Calculations on La₂CdSi₂ (P4/mbm) with r²SCAN yield an unscreened Drude plasma frequency ħω_p of 2.48 eV, a lowest plasmon frequency of 12.96 eV, a solar absorptance αs (opaque) of 49 %, a luminous transmittance of a 10 nm thick film of 21 %, a bandwidth of hyperbolic dispersion of 0.00 eV and an average imaginary part of the interband relative permittivity (800–2500 nm) of 20.